Computed values

Ba3SiO4 (I4/mcm)
functional: r²SCAN
unit cell volume (32 atoms): 607.0 Å³

Ba2SiSe2S2 (P21/m)
functional: r²SCAN
unit cell volume: 407.1 Å³
number of formula units Z: 2

NiRh$_{18}$Zn$_{10}$B$_{8}$ (P4/mbm, #127)
functional: r²SCAN
unit cell volume (74 atoms): 891.7 Å³

LaAuCuPt (Cmc2$_{1}$, #36)
functional: PBEsol
unit cell volume: 312.3 Å³
number of atoms in the cell: 16
volume per atom: 19.52 Å³

Co$_{3}$Sn$_{4}$ (R$\bar{3}$m, #166)
functional: PBEsol
unit cell volume (hexagonal axes): 369.7 Å³
number of atoms in the cell: 21

Ag2CuAl3 (Cmmm)
functional: optB88-vdW
unit cell volume: 190.7 Å³
number of formula units Z: 2

PbSi$_{2}$C$_{3}$ (P3m1, #156)
functional: r²SCAN
unit cell volume: 76.63 Å³
number of formula units Z: 1

Li$_{3}$SbS$_{4}$ (I4/mmm, #139)
functional: PBEsol
unit cell volume (16 atoms): 275.6 Å³

α-P$_{4}$S$_{3}$
functional: PET-OMATPES (a learned potential that was trained on r²SCAN), at its own relaxed structure and not DFT's
unit cell volume: 1481 Å³
number of formula units Z: 8

Zr$_{3}$Fe (P4/mmm, #123)
functional: PET-OMat-S (machine-learned potential)
unit cell volume (4 atoms): 77.95 Å³

YScV$_{2}$O$_{8}$ (I$\bar{4}$, #82)
functional: PBEsol
unit cell volume (24 atoms): 263.4 Å³

RhB2 (Pmmn)
functional: r²SCAN
unit cell volume: 55.14 Å³
number of atoms in the cell: 6

CsHgBr3 (Pm-3m)
functional: r²SCAN+rVV10
unit cell volume (5 atoms): 171.0 Å³

SnGe2Si2 (R3m)
functional: PBEsol
unit cell volume (hexagonal axes, 30 atoms): 722.7 Å³

Pb$_{4}$CoCuAg$_{2}$N$_{2}$ (I4/mmm, #139)
functional: PBEsol
remark: doubtful: two programs disagree under PBEsol
unit cell volume (Z = 2): 389.4 Å³
volume per atom: 19.47 Å³

Ta$_{4}$W$_{2}$Al$_{3}$C$_{3}$ (C2/c, #15)
functional: r²SCAN
unit cell volume (Z = 4): 665.3 Å³
volume per atom: 13.86 Å³

Sr3YTi2O9 (P-3m1)
functional: r²SCAN
unit cell volume: 201.9 Å³
number of atoms in the cell: 15
volume per atom: 13.46 Å³

MoSi2-type AlAu$_{2}$ (I4/mmm, #139)
functional: SCAN+rVV10
unit cell volume: 94.66 Å³
number of formula units Z: 2
volume per atom: 15.78 Å³

NiAs-type NiPo
functional: PET-MAD-S 1.6 (machine-learned potential)
unit cell volume (Z = 2): 80.83 Å³
volume per atom: 20.21 Å³

Ga$_{3}$NPSb (Imm2, #44)
functional: PBEsol
unit cell volume: 229.7 Å³
number of atoms in the cell: 12

Pb$_{5}$Sb$_{2}$OTe (P4/mmm, #123)
functional: r²SCAN
unit cell volume: 273.9 Å³
number of atoms in the cell: 9

RbNaNiO3 (C2/c)
functional: r²SCAN
unit cell volume: 333.1 Å³
number of atoms in the cell: 24

Ir$_{2}$PdSi$_{2}$ (P4/mbm, #127)
functional: PBEsol
unit cell volume: 135.6 Å³
number of formula units Z: 2

MgSnF$_{6}$ (Fm$\bar{3}$m, #225)
functional: r²SCAN
unit cell volume (Z = 4): 487.3 Å³